Formula; Symmetry; System; Method; Remark; Result; measured
orthorhombic KZrSnF7; Pmna, no. 53; -; r2SCAN; -; "strongest infrared line 413 cm-1; strongest infrared line's intensity 849 km/mol; total infrared intensity 3639 km/mol; highest polar longitudinal frequency 561 cm-1"; -
monoclinic AgZnCl3; C2/c, no. 15; -; r²SCAN+rVV10; -; "electron mass (at 23° from [101]) 0.33 m_e; electron mass (at 13° from [10−1]) 0.35 m_e; electron mass (along b) 0.38 m_e"; -
monoclinic SnZrSe2Te2; Cm, no. 8; (100) in-plane biaxial strain of -2.4%; rev-vdW-DF2; -; "density of states within about 0.2 eV of the Fermi level 0.293 states/eV per atom; energy relative to the unstrained cell 9.827 meV/atom; mean in-plane stress, positive in tension -2.288 GPa"; -
a-Si0.88Sr0.07Ge0.05Ox; -; -; r²SCAN+rVV10; a learned potential made the glass; "density 2.442 g/cm³; Young's modulus 63.340 GPa; mean coordination of the cations 4.135; mean bond length 1.721 Å; formation energy -2.918 eV/atom"; -
monoclinic Eu(CO3)F; C2, no. 5; -; r2SCAN; -; "nearest neighbours (C–O) 1.27 Å; nearest neighbours (Eu–F) 2.30 Å"; -
FeB4; Immm; -; r2SCAN; -; mean interband ε2 from 800 to 2500 nm 5.4; -
tetragonal Ta4Co5; I4/mmm, no. 139; -; r2SCAN; -; bulk modulus 220 GPa; -
rhombohedral Sc4Rh2ZnGa; R-3m, no. 166; -; r2SCAN; -; "wavelength (dip in reflectance) 530 nm; reflectance (dip in reflectance) 28 %"; -
wurtzite GaN; -; fluorine–hydrogen complex (F_i–H_i); r2SCAN; "F_i–H_i(+2) can rearrange into a lower defect; F_i–H_i can rearrange into a lower defect; F_i can rearrange into a lower defect"; binding energy (positive if they attract) (F_i(+1) + H_i(+1) → F_i–H_i(+2)) 0.06 eV; -
HgGa4P4Se; R3m; -; r2SCAN; -; "powder d 58.6 pm/V; largest d with pump and harmonic polarised alike 85.3 pm/V; Miller ratio 0.086 pm/V"; -
ilmenite-type ZnSnO3; -; uniaxial [0001] strain of +2.4%; HISS; -; volume 11.4 Å³ per atom; -
MgGeAs2; I-42d; neutral As vacancy, As-rich; r2SCAN; -; "unrelaxed formation energy 2.71 eV; change of net moment 1 μB"; -
tetragonal Sr2Ir4ZnSb3; P-4m2, no. 115; -; r2SCAN; -; volume 21.1 Å³ per atom; -
cubic NbCoNiAl; P-43m, no. 215; -; WC; doubtful: it includes the strain energy of another functional's geometry; energy relative to the F-43m order -15.70 meV/atom; -
rhombohedral AlAsO3; R-3, no. 148; -; G0W0@r²SCAN (with r²SCAN's spin-orbit coupling added); -; "calculated least direct gap by G0W0 with spin-orbit coupling 7.02 eV; calculated excess of the least direct gap over the band gap by G0W0 with spin-orbit coupling 0.53 eV"; -
tetragonal Mg2RuPt9; P4/mmm, no. 123; -; r2SCAN; -; "electrons per atom (filled shells, Ru 4d) 7.1; band centre from the Fermi level (filled shells, Ru 4d) -3.10 eV; electrons per atom (filled shells, Pt 5d) 9.0; band centre from the Fermi level (filled shells, Pt 5d) -3.47 eV"; -
layered LiRhO2; R-3m; -; r²SCAN+rVV10; -; volume 9.3 Å³ per atom; -
F-43m CdS(100) on I-42d ZnSnAs2(100), fit 2; -; -; r²SCAN+rVV10; -; shortest distance across 2.36 Å; -
BaAu2SnS4; C2221; Cr on Sn's site; r²SCAN+rVV10 with HSE06 band edges; further charges may be stable; "unpaired electrons (charge 0) 2; unpaired electrons (charge -1) 3"; -
monoclinic Rb2CO3; P21/c, no. 14; -; revTPSS; -; formation energy -1.73 eV per atom; formation enthalpy -1136 kJ/mol (298 K)
InVO4-V; -; -; r2SCAN; -; "electron Frohlich coupling 3.39; electron polaron binding 232 meV; electron polaron mass 6.9 m_e; hole Frohlich coupling 2.50; hole polaron binding 168 meV"; -
triclinic C11H12BrClN2O2; P-1, no. 2; -; r²SCAN+rVV10; -; "mean Bader basin volume (C) 9.9 Å³; mean Bader basin volume (H) 5.0 Å³; mean Bader basin volume (O) 18.5 Å³; mean Bader basin volume (N) 12.9 Å³; mean Bader basin volume (Br) 36.3 Å³; mean Bader basin volume (Cl) 33.6 Å³"; -
tetragonal BaSr2CaPt; P4/mmm, no. 123; -; PBEsol; -; "lowest optical phonon at the zone centre (negative if imaginary) 36.84 cm⁻¹; resistivity from phonons at 300 K (in the basal plane) 31.41 μΩ cm; resistivity from phonons at 300 K (along c) 21.35 μΩ cm; electron-phonon coupling constant λ 0.159; electrons' mean free path at 300 K 12.37 nm"; -
tetragonal K4AgCl5; I4, no. 79; (100) facet, 14.3 Å thick; sX-LDA; -; calculated band gap 4.41 eV; -